Calculated properties

* NiAs-type PdTe: DFT (r2SCAN) mean Pd on-site force constant 71 N/m, mean Te on-site force constant 83 N/m
* AgGaTe2 [P-4m2, tetragonal]: r2SCAN+rVV10 mean Ag on-site force constant 59 N/m, mean Ga on-site force constant 115 N/m, mean Te on-site force constant 116 N/m
* Hf2ZrN2 [R-3m]: DFT (r2SCAN) mean Hf on-site force constant 213 N/m, mean Zr on-site force constant 250 N/m, mean N on-site force constant 189 N/m
* NaGeSbO5 [C2/c, monoclinic]: DFT (r2SCAN) mean Na on-site force constant 52 N/m, mean Ge on-site force constant 582 N/m, mean Sb on-site force constant 607 N/m, mean O on-site force constant 267 N/m